| crystal | space group | case | functional | remark | result |
|---|---|---|---|---|---|
| IrPa3Cs2O12 | #12 | - | HSE06 | - | maximum magnitude of the atomic-sphere moment μ(Ir) 0.76 μ_B; maximum magnitude of the atomic-sphere moment μ(O) 0.12 μ_B |
| NiCo2Fe3(11-20) surface | #156 | thickness t = 6.1 Å | r2SCAN | not the ground state | magnetic moment per atom 2.21 μ_B/atom |
| HfCuKS3(010) surface | #63 | - | r2SCAN | - | surface ionisation energy 1.99 eV |
| Fe7Zn2O12 | #141 | - | r²SCAN+U | - | calculated Eg 0.26 eV |